SrHg2Sn2 (#12), hole-type charge carriers / r2SCAN + spin-orbit coupling (remark: The undoped crystal's own electrons and holes change the coefficient by 10 μV/K or more up to 10²¹ per cm³ at 300 K, up to 10²¹ at 600 K and up to 10²¹ at 900 K, and the second set's often at heavier doping and lower temperature too. Those values, of which some even have their sign reversed, hang on the overlap, and on giving electrons and holes the same relaxation time. r2SCAN can close a real gap) / thermoelectric power at 600 K and a carrier density of 1e+18 cm⁻³ -8 μV K⁻¹ / thermoelectric power at 600 K and a carrier density of 1e+19 cm⁻³ -8 μV K⁻¹ / thermoelectric power at 600 K and a carrier density of 1e+20 cm⁻³ -9 μV K⁻¹ / thermoelectric power at 600 K and a carrier density of 1e+21 cm⁻³ -8 μV K⁻¹
Rh2CoPb (#139) / DFT-LDA / lowest optical phonon frequency at Γ (imaginary shown as negative) 135.4 cm-1